DFT results

[r²SCAN] Y₂MgCu₂ [P4/mbm]: permittivity at 633 nm (ε1) = -4.4, permittivity at 633 nm (ε2) = 12
[r²SCAN] Ca₂LaAg₂Sn₂ [R3̄m]: permittivity at 633 nm (ε1) = 6.9, permittivity at 633 nm (ε2) = 16
[r²SCAN] Y₂RhIr [P4/mmm]: permittivity at 633 nm (ε1) = -6.6, permittivity at 633 nm (ε2) = 9.5
[r²SCAN] Y₆Ag₅Bi [Immm]: permittivity at 633 nm (ε1) = -1.9, permittivity at 633 nm (ε2) = 12
[r²SCAN] CuCoSe₆ [P1̄]: permittivity at 633 nm (ε1) = 9.1, permittivity at 633 nm (ε2) = 13
[r²SCAN] MnRuRhGa [F-43m]: permittivity at 633 nm (ε1) = 3.0, permittivity at 633 nm (ε2) = 24
[r²SCAN] Ti₂PdPt₃ [Cmmm]: permittivity at 633 nm (ε1) = 6.9, permittivity at 633 nm (ε2) = 28
[r²SCAN] Mg2RhAu [Fm-3m]: permittivity at 633 nm (ε1) = -7.7, permittivity at 633 nm (ε2) = 10
[r²SCAN] Y₃Cu₂Au [P4/mmm]: permittivity at 633 nm (ε1) = -4.0, permittivity at 633 nm (ε2) = 5.8
[r²SCAN] SrAg₃Al₃ [P2₁/m]: permittivity at 633 nm (ε1) = -9.1, permittivity at 633 nm (ε2) = 21
[r²SCAN] HfTi₂InN [P4/mmm]: permittivity at 633 nm (ε1) = 12, permittivity at 633 nm (ε2) = 15
[r²SCAN] FeRh₂Cu [Fm3̄m]: permittivity at 633 nm (ε1) = -6.3, permittivity at 633 nm (ε2) = 33